Computed values

| compound | symmetry | system | theory | result |
|---|---|---|---|---|
| AgAu | Pmma | 3 + 3 superlattice | SevenNet-l3i5 (machine-learned potential) | Voigt–Reuss–Hill shear modulus 20.07 GPa; modulus of elasticity (Hill average) 56.86 GPa; polycrystalline Poisson's ratio ν (Hill average) 0.416; longitudinal sound velocity vl (polycrystalline) 3.165 km/s; isotropic aggregate VS 1.198 km/s; elastic-constant Debye temperature TD 154.1 K |
| CoNi7 | No. 187 | - | PET-OMat-S (machine-learned potential) | Voigt–Reuss–Hill shear modulus 82.70 GPa; modulus of elasticity (Hill average) 217.7 GPa; second-order elastic constant C11 326.8 GPa; second-order elastic constant C12 145.7 GPa; second-order elastic constant C13 118.0 GPa; second-order elastic constant C33 358.9 GPa |
| La2SeF2Cl2 | No. 166 | - | PET-MAD-S 1.6+D3(BJ) (machine-learned potential) | Voigt–Reuss–Hill shear modulus 25.56 GPa; modulus of elasticity (Hill average) 65.20 GPa; second-order elastic constant C11 127.3 GPa; second-order elastic constant C12 61.91 GPa; second-order elastic constant C13 21.07 GPa; second-order elastic constant C33 46.82 GPa |
| Zr8NiPtGa2 | P422 | - | MACE-MPA-0 (machine-learned potential) | Voigt–Reuss–Hill shear modulus 37.43 GPa; modulus of elasticity (Hill average) 100.9 GPa; second-order elastic constant C11 164.0 GPa; second-order elastic constant C12 104.3 GPa; second-order elastic constant C13 78.54 GPa; second-order elastic constant C33 150.6 GPa |